| Compound | Symmetry | Case | Functional | Result |
|---|---|---|---|---|
| CrMnCo$_{2}$ | I4/mmm, tetragonal | - | DFT (r2SCAN) | Cr 3d projected DOS at the Fermi level (states/eV per Cr atom) 0.55; Mn 3d projected DOS at the Fermi level (states/eV per Mn atom) 0.33; Co 3d projected DOS at the Fermi level (states/eV per Co atom) 0.77 |
| B11 TiAu | P4/nmm, tetragonal | zirconium substituting for gold, 12.5% Zr-doped | DFT (PBEsol) | DOS near E$_{F}$ (about ±0.4 eV) 0.820 states/eV per atom |
| YSc$_{2}$O$_{4}$ | Cmcm, orthorhombic | - | DFT (r2SCAN) | calculated energy gap 0.00 eV |
| Hf$_{2}$SnSe$_{5}$Te | Cm, monoclinic | - | HSE06+D3 | cell volume per atom 27.3 Å^3/atom |